Calculated properties

LaPdCuGe2 in P4/nmm, No. 129 by r2SCAN -> interband ε2 (0.5 eV) 58, interband ε2 (0.75 eV) 31, interband ε2 (1 eV) 24, interband ε2 (1.25 eV) 16, interband ε2 (1.5 eV) 13, interband ε2 (2 eV) 14
Cu2SiO4 in I41/amd, No. 141 by r2SCAN+U -> bulk modulus 114 GPa